DFT results

r2SCAN+rVV10 with HSE06 band edges predicts that a trigonal Ta2C(01-11)/cubic CuBr(110) Schottky contact (remark: this method failed a lab check: a barrier's change between two metals on one substrate) has an electron barrier height of 0.729 eV and a hole barrier height of 1.46 eV.

r²SCAN gives monoclinic Zr4Ti2In3N3 (C2/c) a ⟨q_Bader⟩(Zr) of 1.49 e, a ⟨q_Bader⟩(Ti) of 1.38 e, a ⟨q_Bader⟩(In) of -0.93 e and a ⟨q_Bader⟩(N) of -1.97 e.

r²SCAN predicts that tetragonal CuGaCl4 (P-42c) (remark: signs depend on the cell's orientation) has an e14 of 0.08 C/m² and an e36 of 0.09 C/m².

r2SCAN+rVV10 predicts that orthorhombic BaZnOS(001) on a hexagonal SrAgP(0001) substrate has an interfacial work of separation of 0.66 J/m^2, a minimum interfacial distance of 2.36 Å and an interface dipole potential step ΔV of 0.78 eV.

GGA-PBEsol predicts that monoclinic NaSr2Fe2N3 (C2/c) (-4.5% [100] uniaxial strain, lateral dimensions fixed) has a net spin moment of 0.0 Bohr magnetons per atom.

r²SCAN predicts that triclinic SnP2O7 (P-1) has a 11 component of the elastic stiffness tensor in Voigt notation of 97.6 GPa, a 12 component of the elastic stiffness tensor in Voigt notation of 46.1 GPa, a 13 component of the elastic stiffness tensor in Voigt notation of 13.0 GPa, a 22 component of the elastic stiffness tensor in Voigt notation of 101 GPa, a 23 component of the elastic stiffness tensor in Voigt notation of 3.6 GPa and a 33 component of the elastic stiffness tensor in Voigt notation of 91.1 GPa.

r²SCAN predicts that Ti6IrZn5 (Cmmm) has a bare conduction-electron plasma energy E_p of 2.12 eV, a smallest principal Drude plasma energy ħω_p of 1.90 eV, a lowest plasmon energy of 15.50 eV, a plasmonic FOM (−Re ε/Im ε) at 633 nm of 0.09, a percentage of solar radiation absorbed by an opaque slab of 43 % and a T_vis of a 10 nm film of 22 %.

r2SCAN+U+rVV10 shifted to the HSE06 gap predicts that trigonal NaBaCrCl6 (P312) has a photon energy at which the direct absorption coefficient reaches 1 μm⁻¹ of 4.26 eV, a calculated E_onset − E_g of 0.08 eV, a photon energy at which the direct absorption coefficient reaches 10 μm⁻¹ of 4.56 eV, a direct contribution to the absorption coefficient at 589 nm of 0.00 per μm and a photovoltaic efficiency limit of a 0.5 μm film from direct optical transitions of 0.0 %.

HSE predicts that LuSAt (Pmmn) has a calculated smallest valence-to-conduction band separation at the same k-point of 2.98 eV, a calculated E_g^SOC of 2.36 eV and a calculated smallest same-k valence-to-conduction gap with SOC of 2.36 eV.

r²SCAN predicts that Zr5Pb3Ge (P63/mcm) has a 11 component of the elastic stiffness tensor in Voigt notation of 209 GPa, a 12 component of the elastic stiffness tensor in Voigt notation of 72.1 GPa, a 13 component of the elastic stiffness tensor in Voigt notation of 56.0 GPa, a 33 component of the elastic stiffness tensor in Voigt notation of 198 GPa and a 44 component of the elastic stiffness tensor in Voigt notation of 68.1 GPa.

r²SCAN gives tetragonal PdCu2Au (I4/mmm) a minimum Cu–Au interatomic distance of 2.64 Å and a minimum Pd–Cu interatomic distance of 2.64 Å.

rVV10 predicts that trigonal PtZrSe3Te (P3m1) (keeping the HfZrSe3Te lattice) has a lowest q = 0 optical phonon frequency ν_opt (minus sign if imaginary) of 14.72 cm-1.

r2SCAN with HSE06 band edges gives a F vacancy defect in hexagonal BaGa(BO3)F2 (P6_3/m) (at the allowed chemical potentials that minimize its formation energy) an E_form (E_F at midgap) of 0.04 eV.

r²SCAN predicts that orthorhombic BeHg2Cd2S5 (Imm2) (remark: without LO-TO splitting) has an ω_max(Γ) of 500 cm-1.

r2SCAN+rVV10 gives C19H12ClN3O (P-1) a hole band mass in a direction inclined at 2° to [100] of 1.2 m0, a m_h* (⊥ ac plane) of 4.7 m0 and a m_h* (9° from c*) of 12 m0.

As measured, TiO2 (rutile, P42/mnm) has a formation enthalpy of -944 kJ/mol (298 K). r²SCAN predicts that tetragonal TiO2 (I4_1/amd) has an E_form of -3.2 eV per atom.

r2SCAN+rVV10 shifted to the HSE06 gap predicts that cubic Rb4Pa3US12 (Im-3m) has a direct contribution to the absorption coefficient at 589 nm of 10 per μm and a photovoltaic efficiency limit of a 0.5 μm film from direct optical transitions of 26.7 %.

r²SCAN gives tetragonal NiZn4 (I4/m) an optical dielectric constant (real part, 633 nm) of -7.7 and an absorptive part ε_2 of the complex permittivity for 633 nm light of 26.

r²SCAN gives corundum-type Mg4Ta2O9 (P-3c1) an E_form of -3.1 eV per atom.

r²SCAN predicts that tetragonal ZrTi2AuN (P4/mmm) has a worst-axis ρ_0λ of 34.5 ×10⁻¹⁶ Ω m².

LDA predicts that TiSi3C4 (P3m1) (+2.4% uniaxial strain along [0001], other dimensions held) has a calculated min. direct gap of 1.208 eV.

r²SCAN predicts that tetragonal Mg3Rh4Ge (P4/mmm) has a 11 component of the elastic stiffness tensor in Voigt notation of 272 GPa, a 12 component of the elastic stiffness tensor in Voigt notation of 92.7 GPa, a 13 component of the elastic stiffness tensor in Voigt notation of 98.6 GPa, a 33 component of the elastic stiffness tensor in Voigt notation of 243 GPa, a 44 component of the elastic stiffness tensor in Voigt notation of 85.1 GPa and a 66 component of the elastic stiffness tensor in Voigt notation of 79.4 GPa.

r2SCAN+rVV10 gives monoclinic C11H12F2O4 (C2) a C 2p orbital occupancy per atom of 2.6, a normalized first moment of the occupied C 2p projected density of states about the VBM of -5.21 eV, a H 1s orbital occupancy per atom of 0.6, a normalized first moment of the occupied H 1s projected density of states about the VBM of -5.82 eV, an O 2p orbital occupancy per atom of 4.7 and a normalized first moment of the occupied O 2p projected density of states about the VBM of -3.90 eV.

PET-OMat-S (machine-learned potential) gives Mn3Fe3Ni4 (P4/mmm) a lowest q = 0 optical phonon frequency ν_opt (minus sign if imaginary) of 69.89 cm-1.

r²SCAN gives cubic AlCr3S4 (Pm-3m) an E_form of -0.8 eV per atom.

r²SCAN gives MoSi2-type Ti2Pd (I4/mmm) a shear modulus of 65 GPa and an elastic modulus (E) of 172 GPa.

MACE-MPA-0+D3(BJ) (machine-learned potential) gives rhombohedral ordered AuAl0.5Ga0.5O2 (R-3m) (remark: without LO-TO splitting) an ω_max(Γ) of 642 cm-1.

r²SCAN gives the (110) surface of tetragonal NbCo2Al3 (P4/mmm) (d_slab = 6.0 Å) a nearest-neighbor distance averaged over all atoms of 2.478 Å, a film thickness t from the outermost nuclear positions of 4.159 Å and a minimum nearest-neighbour distance of 2.380 Å.

r2SCAN+rVV10 predicts that rhombohedral Sr8CaP6 (R-3) has an energy separation ΔE to the next valence band of 0.61 eV.

r²SCAN predicts that the (100) surface of zinc blende MnTe has a surface energy σ of 0.4 J/m^2.

r²SCAN gives orthorhombic Hf4Zr4In3 (Immm) a worst-axis ρ_0λ of 83.4 ×10⁻¹⁶ Ω m².

r²SCAN predicts that tetragonal Zn15Al4O20 (I-4) has a bulk modulus of 134 GPa.